DFT results

| Crystal | Space group | Theory | Result |
|---|---|---|---|
| NbZr₂Y | P4/mmm, no. 123 | r2SCAN | calculated band-gap energy 0.0 eV |
| CuRh₄La₂Sb₃ | P-4m2, no. 115 | r2SCAN | 11 component of the elastic stiffness tensor in Voigt notation 182 GPa; 12 component of the elastic stiffness tensor in Voigt notation 77.6 GPa; 13 component of the elastic stiffness tensor in Voigt notation 117 GPa; 33 component of the elastic stiffness tensor in Voigt notation 176 GPa; 44 component of the elastic stiffness tensor in Voigt notation 46.0 GPa; 66 component of the elastic stiffness tensor in Voigt notation 27.7 GPa |
| Sr(N3)2 | Fddd | TASK | calculated E_g,dir^TASK − E_g,fund^TASK 0.03 eV |
| BaTeO₃ | Pnma, no. 62 | r2SCAN | distance to the convex hull 0.0 meV per atom; E_coh 4.66 eV per atom; density 5.49 g/cm3; formation energy per atom including spin-orbit coupling -2.082 eV per atom |